Task: estimate the r²SCAN+rVV10 result for NbPTe3Se (P2, no. 3).
Answer: unit cell volume (Z = 12) 1845 Å³

Q: What does r2SCAN give for BaYBS4 (C2/m, no. 12)?
A: The cell volume (28 atoms) is 650.3 Å³.

Q: What does PBE give for SnSi2O6 (C2, no. 5)?
A: The conventional cell volume (Z = 2) is 267.9 Å³ and the volume per atom is 14.88 Å³.

Q: What does r2SCAN give for TiCo7 (P-6m2, no. 187) (remark: doubtful)?
A: The volume of the conventional unit cell is 89.05 Å³, the number of formula units Z is 1 and the volume per atom is 11.13 Å³.

Q: What does r2SCAN give for bcc gold (remark: doubtful)?
A: The unit cell volume is 35.18 Å³ and the number of atoms in the cell is 2.

Q: What does PBEsol give for HgCdSeTe (P-4m2, no. 115)?
A: The volume of the conventional unit cell is 251.6 Å³ and the number of atoms in the cell is 8.

Task: estimate the LDA result for HfO2 (P42/nmc).
Answer: unit cell volume (6 atoms) 62.34 Å³

Task: estimate the MACE-MPA-0 (machine-learned potential) result for Te (C2/m) (remark: doubtful).
Answer: conventional cell volume (6 atoms) 195.7 Å³

Task: estimate the BLYP result for LaCoCu2 (R3m, no. 160).
Answer: unit cell volume (hexagonal axes) 233.5 Å³, number of atoms in the cell 12 and volume per atom 19.46 Å³

Q: What does r2SCAN give for Ba5BiPO2 (Cm)?
A: The conventional cell volume is 586.1 Å³ and the number of atoms in the cell is 18.

Q: What does PBE give for NaOCN (Pnma)?
A: The volume of the conventional unit cell is 324.6 Å³ and the number of formula units Z is 4.

Q: What does r2SCAN give for NaFe2O4 (P-1, no. 2)?
A: The cell volume is 82.53 Å³ and the number of atoms in the cell is 7.

Q: What does PET-OMat-S (machine-learned potential) give for TiV2CN2 (P3m1)?
A: The unit-cell volume (6 atoms) is 55.24 Å³.

Task: estimate the HSE06 result for trinickel boride (Ni3B) (R-3c, no. 167).
Answer: volume of the conventional unit cell (hexagonal axes, 24 atoms) 234.1 Å³

Task: estimate the PET-MAD-S 1.6 (machine-learned potential) result for GeBiGaS4 (I-4m2, no. 119).
Answer: volume of the unit cell 306.0 Å³, number of atoms in the cell 14 and volume per atom 21.86 Å³

Q: What does MS2 give for 4H-SiC (P63mc)?
A: The unit cell volume (Z = 4) is 83.11 Å³.